Calculated properties

formula & symmetry & functional & remark & result \\
\hline
MgLuAu2Zn2 & P-3m1 & r2SCAN & - & volume of the unit cell (6 atoms) 109.7 Å³ \\
MoW$_2$TaAs$_4$ & Pmm2, no. 25 & r2SCAN & - & volume of the unit cell (Z = 1) 131.6 Å³ \\
AlPt$_5$NiRu & Pmm2, no. 25 & PBEsol & - & volume of the unit cell (8 atoms) 112.9 Å³ \\
Hf3Zr2N4 & C2/m & PBEsol & - & volume of the unit cell (Z = 2) 230.4 Å³ \\
Sn$_2$CdO$_2$I$_2$ & C2/m, no. 12 & LDA & - & volume of the unit cell 321.2 Å³; number of formula units Z 2 \\
Pd$_3$CaGe & P4mm, no. 99 & r²SCAN+D3(BJ)-ATM & - & volume of the unit cell 91.63 Å³; number of atoms in the cell 5 \\
W$_3$Ta & Cmmm, no. 65 & rev-vdW-DF2 & - & volume of the unit cell 130.7 Å³; number of formula units Z 2 \\
ZnPbSiO$_4$ & Pna2$_1$, no. 33 & r2SCAN & - & volume of the unit cell 791.8 Å³; number of formula units Z 8 \\
NiScSi & Pnma, no. 62 & PBE & - & volume of the unit cell 179.7 Å³; number of atoms in the cell 12 \\
SnHfS$_4$ & Imma, no. 74 & PBEsol & - & volume of the unit cell 544.9 Å³; number of atoms in the cell 24; volume per atom 22.71 Å³ \\
Ga$_2$RuHf & Cmcm, no. 63 & r2SCAN & - & volume of the unit cell (Z = 4) 259.6 Å³ \\
MgHg6Se5Te2 & R3m & r2SCAN & - & volume of the unit cell (hexagonal axes, Z = 3) 1300 Å³; volume per atom 30.96 Å³ \\
AuAs & Imma, no. 74 & OFR2 & - & volume of the unit cell (8 atoms) 160.0 Å³ \\
TaBiO$_4$ & C2/c, no. 15 & r2SCAN & - & volume of the unit cell (24 atoms) 377.8 Å³; volume per atom 15.74 Å³ \\
AlScLa$_2$O$_6$ & R-3, no. 148 & PET-OMat-S (machine-learned potential) & - & volume of the unit cell (hexagonal axes, 30 atoms) 369.4 Å³ \\
Ca3Se2Te & P-3m1 & PET-OMat-S+D3(BJ) (machine-learned potential) & - & volume of the unit cell 163.3 Å³; number of atoms in the cell 6 \\
GeS & R3m & r2SCAN & doubtful: it relaxed to a cell whose proportions differ from the given one's by over 8% & volume of the unit cell (hexagonal axes, 6 atoms) 126.6 Å³ \\
Sr$_5$Tl$_4$O$_7$ & C2/m, no. 12 & HSE06 & - & volume of the unit cell (Z = 4) 1302 Å³; volume per atom 20.35 Å³ \\
rutile VO2 & P42/mnm & HSEsol & - & volume of the unit cell (Z = 2) 57.04 Å³ \\
ZnS & R3m, no. 160 & r2SCAN & - & volume of the unit cell (hexagonal axes, 24 atoms) 469.8 Å³ \\
WAg$_2$CaS$_4$ & Pma2, no. 28 & r2SCAN & - & volume of the unit cell (Z = 4) 780.8 Å³ \\
delafossite ScCuO2 & R-3m & r2SCAN & - & volume of the unit cell (hexagonal axes) 153.9 Å³; number of atoms in the cell 12; volume per atom 12.82 Å³ \\
Ba2ZrTiO6 & Fm-3m & rigid-ion Morse (force field) & - & volume of the unit cell (40 atoms) 548.4 Å³ \\
In$_4$Mg$_6$Sr & P-6m2, no. 187 & r2SCAN & - & volume of the unit cell (Z = 1) 278.9 Å³ \\
MgY2Ni & Cmmm & PBEsol & - & volume of the unit cell (8 atoms) 181.9 Å³ \\
CuAuHf$_4$ & C2/m, no. 12 & PBE & - & volume of the unit cell 236.9 Å³; number of formula units Z 2 \\
ThScS$_3$ & Cmcm, no. 63 & r²SCAN+rVV10 & - & volume of the unit cell 425.0 Å³; number of atoms in the cell 20 \\
CaSr$_3$Se$_4$ & Cmmm, no. 65 & PET-OMat-S+D3(BJ) (machine-learned potential) & - & volume of the unit cell 462.6 Å³; number of formula units Z 2 \\
GdAgGe2O6 & C2/c & PBE+U & - & volume of the unit cell 586.4 Å³; number of atoms in the cell 40 \\
K2SnH6 & Fm-3m & PET-OMat-S (machine-learned potential) & - & volume of the unit cell 584.5 Å³; number of formula units Z 4; volume per atom 16.24 Å³ \\
ordered InP$_{0.8}$As$_{0.2}$ & I-4, no. 82 & PET-OMat-S+D3(BJ) (machine-learned potential) & - & volume of the unit cell (20 atoms) 522.8 Å³ \\
HfTi2Fe3Ir2RhGa3 & Cm & HSE06 & - & volume of the unit cell 326.0 Å³; number of formula units Z 2 \\